TiN (100) covered by V2B3 (010)
functional: r2SCAN+rVV10
interfacial work of separation: 5.91 J/m2
minimum distance across the interface d_min: 1.97 Å
Φ(V2B3) − Φ(TiN): 1.33 eV

Na7Ti12O28 (Pm)
functional: r2SCAN meta-GGA
theoretical density: 3.37 g/cm3
signed distance to the hull of all other phases (positive above): 41 meV atom⁻¹
atomization energy per atom: 6.03 eV/atom

SrCaBiCmO6 (P-1)
functional: r2SCAN meta-GGA
E above hull: 17 meV atom⁻¹
atomization energy per atom: 5.26 eV/atom
theoretical density: 7.58 g/cm3
total magnetic moment: 0.00 μB per formula unit
energy of formation including the spin-orbit interaction: -2.507 eV/atom

(010) In3S5Tl surface (C2/m, No. 12), In3S5Tl-terminated, with In3S5Tl beneath, from the bulk band edges
functional: HSE06 hybrid DFT
surface ionization potential (IP): 6.66 eV

TiCu2Al5 (I4/mmm)
functional: MACE-MPA-0 (machine-learned potential)
remark: without LO-TO splitting
top zone-centre optical mode: 316 cm^-1

calcite-type AlBO3
functional: r2SCAN meta-GGA
hole Fröhlich polaron binding energy: 349 meV
large-polaron binding energy for electrons: 258 meV

Ag4Ba5Mg (P4/mmm, No. 123)
functional: r2SCAN meta-GGA
CIE L*: 67
CIE a*: -4
yellowness (b*): -17
metric chroma C*ab: 17

olivine-type ErGeNaO4
functional: r2SCAN meta-GGA
B/G: 1.95
longitudinal sound velocity: 5.46 km s⁻¹
vt: 3.01 km s⁻¹
average sound velocity: 3.36 km s⁻¹
TD: 420 K
minimum lattice contribution to the thermal conductivity: 1.1 W/mK

BaLaCuS3 (Pnma), (001) surface, ending in Ba over S
functional: r2SCAN meta-GGA
Δz of surface Ba (positive away from the slab center): -0.35 Å

InLiMg2Te4 (I-42m, No. 121)
functional: r2SCAN+rVV10
κph,a (300 K, r2SCAN BTE): 5.49 W/mK
κph(300 K) parallel to b from the Peierls–Boltzmann equation at the r²SCAN level: 5.49 W/mK
c-axis κ_lat at room temperature from first-principles Boltzmann transport (r²SCAN): 6.67 W/mK
Λ at κ_cum/κL = 0.5 (r2SCAN phonon BTE, 300 K): 155.8 nm
κL (avg., isotopically pure, 300 K, r2SCAN-BTE): 6.00 W/mK
four-phonon contribution to the total scattering rate of heat-carrying phonons at room temperature (BTE, r2SCAN): 20.1 %

Cs3Dy2NdTe6 (C2/m, No. 12)
functional: HSE06 hybrid DFT
remark: 4f levels left out
theoretical direct gap Eg^dir: 2.49 eV
theoretical band gap including spin-orbit coupling: 1.58 eV
theoretical smallest direct gap including spin–orbit coupling (SOC): 2.36 eV

BLu3O6 (Cmc2_1, No. 36)
functional: HSE06 hybrid DFT
volume per atom: 11.6 Å^3/atom

AlGa2Te3 (C2/m, No. 12)
functional: AMSET (on r2SCAN's bands)
electron mobility in the cell: 168.3 cm²/(V s)
hole mobility in the cell: 33.7 cm²/(V s)

m-HfO2, aluminum at the hafnium position paired with an interstitial copper atom (Al_Hf–Cu_i)
functional: PBE0
pair binding energy for Al_Hf[0] + Cu_i[+3] ⇌ (Al_Hf–Cu_i)[+3] (positive means attraction): 1.25 eV
pair binding energy for Al_Hf[0] + Cu_i[+2] ⇌ (Al_Hf–Cu_i)[+2] (positive means attraction): 1.62 eV
pair binding energy for Al_Hf[-1] + Cu_i[+2] ⇌ (Al_Hf–Cu_i)[+1] (positive means attraction): 1.56 eV
pair binding energy for Al_Hf[-1] + Cu_i[+1] ⇌ (Al_Hf–Cu_i)[0] (positive means attraction): 1.14 eV
pair binding energy for Al_Hf[-1] + Cu_i[-1] ⇌ (Al_Hf–Cu_i)[-2] (positive means attraction): 0.33 eV

RuAl (110)/C-terminated Ti3AlC (111)
functional: r2SCAN+rVV10
interface spacing: 1.31 Å

Rh2Sc6Zn (Immm, No. 71)
functional: r2SCAN meta-GGA
Sc-3d N(EF) per eV per Sc atom: 1.11
Rh-4d N(EF) per eV per Rh atom: 0.23
Zn-3d N(EF) per eV per Zn atom: 0.022